DFT results

Task: estimate the r2SCAN meta-GGA result for LaNpO5 [C2/c].
Answer: formation energy relative to the convex hull 9 meV/atom, cohesive energy E_c 6.33 eV per atom, density ρ 6.35 g/cm³ and ΔE_f with SOC -3.171 eV per atom

Task: estimate the MACE-MPA-0 (machine-learned potential) result for Ce2Ru2Zn [Immm] (remark: without LO-TO splitting).
Answer: top zone-centre optical mode 229 cm⁻¹

Task: estimate the r2SCAN+U result for cubic Cd3Mn5O8 [I-43m].
Answer: modulus of rigidity 21 GPa and elastic modulus (E) 59 GPa

Task: estimate the r2SCAN meta-GGA result for Gd2Mo4O15 [P-1].
Answer: formation energy relative to the convex hull 0.0 meV/atom, cohesive energy E_c 6.07 eV per atom and density ρ 4.88 g/cm³

Task: estimate the HSE06 hybrid DFT result for orthorhombic Na4O4Sn [Cmcm].
Answer: calculated E_g 3.76 eV

Q: What does r2SCAN meta-GGA give for Ir in dilute solid solution in α-BW [I41/amd] (remark: it replaces W)?
A: The solution enthalpy at the solid solubility limit is 1.59 eV and the solute misfit volume is 0.3 Å³ per solute atom.

Task: estimate the r2SCAN meta-GGA result for rhombohedral Au3In4 [R-3m].
Answer: V/N 22.8 Å³/atom

Q: What does r2SCAN+rVV10 give for monoclinic Ca2Na3NpSe6 [C2/m]?
A: The cohesive energy E_c is 4.11 eV per atom, the density ρ is 4.67 g/cm³ and the ΔE_f with SOC is -1.702 eV per atom.

Task: estimate the HISS result for MgIn2Se4 [I-42m] (+1.6% biaxial strain in the (110) plane, other dimensions held) (remark: without LO-TO splitting).
Answer: top zone-centre optical mode 275 cm⁻¹

Q: What does r2SCAN meta-GGA give for a random alloy of V3Ge0.25Ga0.75 [Pm-3n]?
A: The V/N is 13.9 Å³/atom.

Q: What does r2SCAN meta-GGA give for the hexagonal CrFe3Nb2(10-10) surface [P63/mmc] (8.3 Å slab) (remark: doubtful)?
A: The electronic DOS in a window of about ±0.2 eV centered on the Fermi energy is 0.952 states/eV per atom, the spin polarization around the Fermi energy is -8.16 % and the maximum site-projected spin moment is 2.863 μ_B.

Task: estimate the r2SCAN+U result for monoclinic Ac2MoO6Sc [P21/c].
Answer: hole eff. mass (b direction) 2.1 mₑ and m_h* (∥ a) 3.0 mₑ

Q: What does r2SCAN shifted to the HSE06 gap give for orthorhombic Co3Cs2S4 [Ibam]?
A: The refractive index along the a axis at 589 nm is 2.43, the index of refraction along b at a wavelength of 589 nm is 2.43 and the refractive index at 589 nm for light polarized along c is 2.09.

Q: What does HSE06 hybrid DFT give for a N-on-O substitution (NO) in α-B3LaO6 (at (0.11, 0.11, 0.72), Wyckoff 8f)?
A: The (-1/0) defect level above the top of the valence band is 2.57 eV and the (-1/0) defect level below the bottom of the conduction band is 4.83 eV.

Q: What does r2SCAN + spin-orbit coupling give for orthorhombic CsNaO3Sn [Cmcm]?
A: The spin splitting of the valence band is 0.00 meV, the spin-splitting parameter α of the valence band is 0.00 eV Å, the magnitude of the conduction-band spin splitting is 0.00 meV and the conduction-band spin-splitting coefficient α is 0.00 eV Å.

Q: What does r2SCAN meta-GGA give for orthorhombic Al3La2Zn5 [Ibam]?
A: The V/N is 19.8 Å³/atom.

Q: What does PET-MAD-S 1.6 (machine-learned potential) give for Lu6In2O [Fm-3m]?
A: The V/N is 23.0 Å³/atom.

Task: estimate the HSE06 hybrid DFT result for cubic MnSe4Y2 [Fd-3m].
Answer: calculated E_g 2.02 eV

Q: What does r2SCAN+rVV10 with HSE06 band edges give for P6/mmm NdGa2(0001) on Pca21 ZrO2(100) (remark: this method failed a lab check: a barrier's change between two metals on one substrate; 4f levels left out)?
A: The n-type barrier height is 0.93 eV and the p-type barrier height is 4.57 eV.

Q: What does r2SCAN meta-GGA give for orthorhombic Ge5Ho2Ru3 [Ibam]?
A: The spectral reflectance R(λ) at 450 nm is 44 %, the spectral reflectance R(λ) at 550 nm is 45 %, the spectral reflectance R(λ) at 633 nm is 43 % and the spectral reflectance R(λ) at 650 nm is 44 %.

Task: estimate the r2SCAN meta-GGA result for dolomite-type B2BaO6Ti [R-3].
Answer: maximum over directions of the r2SCAN lattice thermal conductivity (LTC) at room temperature 3.31 W m⁻¹ K⁻¹

Q: What does HSE06 + spin-orbit coupling give for holes in monoclinic Li5O5Sb [C2/m]?
A: The peak thermoelectric power factor per relaxation time at room temperature is 31 ×10¹⁰ W/(m K² s), the peak thermoelectric power factor per relaxation time at 600 K is 58 ×10¹⁰ W/(m K² s) and the peak thermoelectric power factor per relaxation time at 900 K is 69 ×10¹⁰ W/(m K² s).

Task: estimate the HSE06 hybrid DFT result for the Ag 3d5/2 core level of chalcopyrite AgGaSe2 [I-42d].
Answer: E_B referred to the valence-band maximum (VBM) 365.11 eV

Q: What does PET-OMat-S (machine-learned potential) give for hexagonal AlAu2Ca [P63/mmc]?
A: The wavenumber of the lowest-lying optical phonon at the Brillouin zone centre (negative if imaginary) is 47.87 cm⁻¹.

Q: What does HSE06 hybrid DFT give for NaMo2(PO4)3 [C2]?
A: The high-frequency relative permittivity is 3.30, the optical refractive index is 1.82, the Δn is 0.059, the normal-incidence reflectivity from ε_∞ is 0.084 and the electronic polarizability α_e is 25.0 Å³ per formula unit.

Q: What does r2SCAN meta-GGA give for tetragonal Al3Ba2MgSn4 [P-4m2]?
A: The DOS at the Fermi level (SOC included) is 0.28 per eV per atom.

Q: What does r2SCAN+rVV10 shifted to the HSE06 gap give for monoclinic Na2Te4UY [P2/m]?
A: The static index of refraction (electronic only) is 2.83, the high-frequency relative permittivity is 8.00, the 589 nm refractive index is 2.53, the optical birefringence (λ → ∞) is 0.500, the double refraction for 589 nm light is 0.248 and the absorption threshold for vertical transitions at α = 1 μm⁻¹ is 0.87 eV.

Task: estimate the r2SCAN meta-GGA result for orthorhombic Mn4NbTi3 [Pmmm].
Answer: electronic DOS in a window of about ±0.4 eV centered on the Fermi energy 1.081 states/eV per atom and energy difference ΔE with respect to the Fmmm ordered configuration 4.529 meV/atom

Task: estimate the r2SCAN meta-GGA result for Co5IrGa6 [Cmmm].
Answer: bulk modulus K 189 GPa

Q: What does r2SCAN meta-GGA give for Cr2MnFe [F-43m]?
A: The ε″ (interband, 3 eV) is 26 and the ε″ (interband, 5 eV) is 9.1.

Task: estimate the DFT-LDA result for cubic C4H12Br4FeP [F-43m].
Answer: maximum site-projected spin moment 3.564 μ_B

Q: What does r2SCAN+rVV10 with HSE06 band edges give for P63/mmc Ru(10-10) on R-3m CuCrO2(11-20) (remark: this method failed a lab check: a barrier's change between two metals on one substrate)?
A: The n-type barrier height is 1.73 eV and the p-type barrier height is 1.53 eV.